Simulation summary

GaAl2P3 [P31m, #157] / r2SCAN meta-GGA / volume of the unit cell 245.7 Å³ / number of atoms in the cell 12
Al2Se5 [I4/m, #87] / DFT-LDA / cell volume V (14 atoms) 318.9 Å³
Y2Ir3AuGa4 [P-4m2, #115] / r2SCAN meta-GGA / unit-cell volume 181.6 Å³ / number of atoms in the cell 10 / volume per atom 18.16 Å³
Zr2FeRuCo8 [P-4m2] / MACE-MPA-0 (machine-learned potential) / unit cell volume (Z = 1) 155.8 Å³
ClO2F [P1, #1] / r²SCAN+rVV10 / cell volume V (Z = 1) 63.84 Å³
TiW [P3m1, #156] / PET-OMAD-S (machine-learned potential) / cell volume (Z = 3) 97.47 Å³ / volume per atom 16.24 Å³
Ta2CN [Cmc21] / PET-OMAD-S (machine-learned potential) / volume of the conventional unit cell (Z = 4) 175.0 Å³
Sc(NH3)2Br3 [P-1, #2] / r²SCAN+rVV10 / volume of the conventional unit cell 721.0 Å³ / number of formula units Z 4
AgCuAuI4 [I-4, #82] / MACE-MPA-0 (machine-learned potential) / volume of the unit cell (Z = 2) 502.0 Å³
Rb2TaNbO6 [P4/mmm, #123] / r2SCAN meta-GGA / volume of the conventional unit cell 131.5 Å³ / number of formula units Z 1
Rh4BeSi2 [Pnma, #62] / r2SCAN meta-GGA / unit cell volume 358.7 Å³ / number of formula units Z 4 / volume per atom 12.81 Å³
Ga3AsSb2 [F222, #22] / MACE-MPA-0 (machine-learned potential) / unit-cell volume (24 atoms) 538.1 Å³
TaNbP2 [Pc, #7] / LAK / unit cell volume 130.5 Å³ / number of atoms in the cell 8
InGa3N2As2 [P3m1] / AM05 / unit-cell volume 145.4 Å³ / number of formula units Z 1
Ba4PbO5 [I4/m] / MACE-MPA-0 (machine-learned potential) / cell volume V 423.4 Å³ / number of atoms in the cell 20
BiFeO3 [R3m] / DFT (PBEsol) / volume of the unit cell (hexagonal axes) 175.3 Å³ / number of atoms in the cell 15 / volume per atom 11.69 Å³